DFT results

Task: estimate the HSE06 result for NiAs-type MgSe.
Answer: computed band gap 3.37 eV
Experiment gives MgSe (zinc blende, F-43m) a band gap of 4.05 eV (300 K).

Q: What does HSE06 give for C6H4CuNO2 (space group Fdd2)?
A: The computed band gap is 2.20 eV.

Q: What does RPBE give for rhombohedral KIO3 (remark: it relaxed far from the starting structure)?
A: The computed band gap is 3.25 eV.
Experimentally, KIO3 (P1) has an optical gap of 4.02 eV (single crystal, 298 K, optical absorption edge).

Task: estimate the HSE06 result for triclinic C18H12Cl2N2O (space group P-1).
Answer: computed band gap 3.09 eV

Task: estimate the r2SCAN+rVV10 result for monoclinic scandium uranium bromide ScUBr6 (space group C2/m).
Answer: computed band gap 0.69 eV

Task: estimate the HSE06 result for cubic Ca3Sc2Ge3O12 (space group Ia-3d).
Answer: computed band gap 5.50 eV

Task: estimate the r2SCAN result for tetragonal Cu-Au-Bi compound CuAu5Bi (space group P4/mmm).
Answer: computed band gap 0.00 eV

Q: What does LDA give for monoclinic cadmium manganese selenide CdMnSe2 (space group Cm) (-0.8% biaxial strain in the (001) plane)?
A: The computed band gap is 0.59 eV.

Task: estimate the DSH result for rhombohedral Ca2Y4SO7 (space group R3m).
Answer: computed band gap 6.03 eV

Q: What does HSE06 give for a (001)-oriented cubic Au-Al compound Au4Al surface (space group P213) (6.9 Å film)?
A: The computed band gap is 0.00 eV.
In experiments on bulk Au4Al (P213), the band gap is 0 eV (a metal, no gap).

Task: estimate the HSE06 result for trigonal ordered Cd0.875Zn0.125S (space group P3m1).
Answer: computed band gap 2.24 eV

Q: What does HSE06 give for KLiMnO2 (space group C2/m) (spins ferromagnetic)?
A: The computed band gap is 2.20 eV.

Q: What does r2SCAN give for orthorhombic Y-Co-Al compound Y3Co3Al4 (space group Pnma)?
A: The computed band gap is 0.00 eV.

Q: What does HSE06 give for orthorhombic Ir-Ag-Cu-Al compound IrAgCu2Al4 (space group Cmm2)?
A: The computed band gap is 0.00 eV.

Task: estimate the DD-r2SCANH result for hexagonal BaSrNH (space group P63mc).
Answer: computed band gap 2.71 eV

Task: estimate the PBEsol result for tetragonal Er-Rh-In compound ErRhIn5 (space group P4/mmm).
Answer: computed band gap 0.00 eV

Task: estimate the HSE06 result for triclinic Ba2Co4O7Cl (space group P-1).
Answer: computed band gap 0.00 eV

Task: estimate the WC result for monoclinic Rb2H2SSe (space group Pm).
Answer: computed band gap 2.76 eV

Task: estimate the HSE06 result for rhombohedral copper cobalt selenide Cu3Co3Se8 (space group R-3m).
Answer: computed band gap 0.00 eV

Task: estimate the rMS-RPBEl result for CrFe2Pd2 (space group Fmmm) (remark: doubtful).
Answer: computed band gap 0.00 eV

Task: estimate the HSE06 result for Ti3W(PO4)6 (space group R3).
Answer: computed band gap 3.95 eV

Q: What does HSE06 give for orthorhombic Zr-Mn-Zn compound Zr6MnZn5 (space group Immm)?
A: The computed band gap is 0.00 eV.

Q: What does HSE06 give for orthorhombic niobium palladium selenide Nb2Pd3Se8 (space group Pbam)?
A: The computed band gap is 1.01 eV.

Task: estimate the r2SCAN+D3(BJ) result for hexagonal ordered Ga0.5Al0.5Se (space group P-6m2) (-3% biaxial strain in the (0001) plane, other dimensions held).
Answer: computed band gap 1.54 eV